r2SCAN meta-GGA gives Lu2ReB6 (space group Pbam) a formation enthalpy of -0.75 eV per atom.

r2SCAN+rVV10 shifted to the HSE06 gap predicts that K2USnTe4 (space group P2/m) has a n(0) of 2.79, an electronic part of the relative permittivity (εel) of 7.77, a n(589 nm) of 3.12, a static electronic birefringence of 0.466, a birefringence at 589 nm of 0.649 and a direct absorption onset at α = 1 μm⁻¹ of 1.55 eV.

r2SCAN meta-GGA gives Mg2Ru5GeB2 (space group P4/mbm) an electric field gradient Vzz at Mg of -0.52 ×10²¹ V/m², an electric field gradient asymmetry η at the magnesium nucleus of 0.99, a magnitude of CQ(Mg) of 2.49 MHz, a position of the highest-frequency peak in the magnesium NQR spectrum of 0.660 MHz, an electric field gradient Vzz at Ge of 7.13 ×10²¹ V/m² and an electric field gradient asymmetry η at the germanium nucleus of 0.00.

r2SCAN meta-GGA gives Mg5ZnN4 (space group Pmmn) a shear modulus μ of 67.2 GPa, a tensile modulus of 171 GPa, a Poisson ratio (ν) of 0.27, a mass per unit volume of 3.32 g/cm3, a bulk modulus of 122 GPa and an elastic anisotropy (universal index) of 0.88.

r2SCAN+U gives Np2AmO6 (space group P-3m1) an unscreened plasma energy of the conduction electrons of 1.29 eV, a minimum Drude plasma frequency over polarization directions of 0.44 eV, a position of the lowest plasmon resonance of 12.73 eV, a total solar absorptance of an opaque surface of 82 %, a daylight transmission at 10 nm thickness of 77 % and a width of the hyperbolic frequency range of 0.00 eV.

HSE06 + SOC gives the junction between AlAs1−xSbx (x = 0.375) and InxAl1−xAs (x = 0.5), coherently strained to (001)-oriented In0.5Al0.5As a conduction band step from the first layer to the second layer of -0.303 eV, a valence band step from the second layer to the first layer of 0.215 eV, a calculated band gap of the first layer of 1.533 eV and a calculated band gap of the second layer of 1.444 eV.

r2SCAN+rVV10 predicts that chalcopyrite AgInSe2 (space group I-42d) (at 300 K) has a 50% thermal conductivity accumulation frequency of 33 cm^-1 and a 90% thermal conductivity accumulation frequency of 94 cm^-1.

r2SCAN + SOC gives n-type conduction in MgS (space group R3m) a peak τ-scaled power factor σS²/τ at 600 K under the constraint abs(S) ≥ 100 μV K⁻¹ of 6.0 ×10¹⁰ W/(m K² s) and a peak τ-scaled power factor σS²/τ at 900 K under the constraint abs(S) ≥ 100 μV K⁻¹ of 12 ×10¹⁰ W/(m K² s).

r2SCAN+U gives Cu3GaV4O14 (space group P1) a depth of the other spin channel's band edge below the valence band maximum of 0.68 eV and an E_CBM(opposite spin) − E_CBM of 0.88 eV.

r2SCAN meta-GGA predicts that Na2Ba6Si4O15 (space group P2_1/c) has an electric field gradient Vzz at Na of 1.25 ×10²¹ V/m², an electric field gradient asymmetry η at the sodium nucleus of 0.54, a magnitude of CQ(Na) of 3.16 MHz and a position of the highest-frequency peak in the sodium NQR spectrum of 1.65 MHz.

r2SCAN meta-GGA predicts that CaRh6Sb4 (space group P-6m2) has a colour parameter L* of 77, a CIELAB a* (+ red, − green) of -5, a b* value of 4 and a chroma in the CIE L*a*b* colour space of 6.

PBE0 gives the (Cl_{O}–H_{i}) defect complex in m-ZrO2 (remark: the host may rearrange around Cl_O(+3)) an E_bind for Cl_{O}^3+ + H_{i}^1+ ⇌ (Cl_{O}-H_{i})^4+ (> 0 is attractive) of -0.26 eV.

r2SCAN meta-GGA gives pentlandite-type Co8RhS8 a magnetic moment of 0.00 μB per atom.

r2SCAN+U gives Eu2Mo2O7 (space group R-3m) a N(EF) of 0.69 per eV per atom.

r2SCAN+rVV10 predicts that Pmc21 ScAlN2(100) [wurtzite (11-20)] on Cmcm Ta3N5(001) has a work of separation per unit area of 2.49 J/m2, a shortest nearest-neighbor distance across the interface of 1.92 Å and a dipole potential step across the interface of -0.989 eV.

r2SCAN meta-GGA gives CrCoNiRh (space group Pmmm) an electric field gradient Vzz at Rh of -3.35 ×10²¹ V/m² and an electric field gradient asymmetry η at the rhodium nucleus of 0.32.